Within PET-MAD-S 1.6 (machine-learned potential), antifluorite Li<sub>2</sub>S is found to have a volume of the conventional unit cell of 184.1 Å³ and a number of formula units Z of 4. Br1 S1 Y1 [Pmmn] was studied in r²SCAN+rVV10, where its conventional cell volume equals 174.4 Å³ and its number of formula units Z equals 2. Within MACE-MPA-0 (machine-learned potential), Cu1 Pd1 Sn8 [C222] is found to have a unit-cell volume of 492.8 Å³ and a number of atoms in the cell of 20. ordered Zr<sub>0.8</sub>Ti<sub>0.2</sub>Zn [P4/mmm] was studied in SevenNet-0 (machine-learned potential), where its unit cell volume (10 atoms) equals 181.0 Å³. Within r²SCAN, Ag2 Cs2 Hf1 S1 Se3 [P1] is found to have a unit cell volume (9 atoms) of 284.1 Å³. Au1 F4 Tl1 [P4/m] was studied in r²SCAN, where its unit cell volume equals 118.6 Å³, its number of formula units Z equals 1 and its volume per atom equals 19.77 Å³. Hf2CSe2 [I4/mmm] was studied in PBE+D3(BJ), where its volume of the unit cell (Z = 2) equals 214.2 Å³. Ir1 O4 Ru1 [Pmn2<sub>1</sub>] was studied in MS1, where its cell volume equals 127.5 Å³ and its number of atoms in the cell equals 12. Within WC, MgCdS2 [R3m] is found to have a conventional cell volume (hexagonal axes) of 288.0 Å³, a number of atoms in the cell of 12 and a volume per atom of 24.00 Å³. Bi1 Ca23 Ge4 O32 [Amm2] was studied in HSE06, where its volume of the unit cell equals 1681 Å³ and its number of atoms in the cell equals 120. Within PBEsol, As1 Au1 Te4 [C2/m] is found to have a conventional cell volume of 315.4 Å³ and a number of formula units Z of 2. LiCu2Zn [P4/mmm] was studied in PBE, where its volume of the unit cell (Z = 1) equals 50.81 Å³ and its volume per atom equals 12.70 Å³. Within SevenNet-l3i5 (machine-learned potential), Pd1 Zn1 Zr4 [Cmmm] is found to have a unit-cell volume (Z = 2) of 246.1 Å³ and a volume per atom of 20.51 Å³. In1 Rb1 Se6 Sn2 [P1] was studied in r²SCAN, where its unit cell volume equals 326.8 Å³ and its number of atoms in the cell equals 10. Within PET-OMat-S (machine-learned potential), Rb2LiRhH6 [P-3m1] is found to have a unit cell volume of 157.3 Å³ and a number of formula units Z of 1. Within PBEsol, Be2 Cd1 Te4 Zn1 [Pm] is found to have a unit-cell volume of 208.8 Å³, a number of atoms in the cell of 8 and a volume per atom of 26.11 Å³.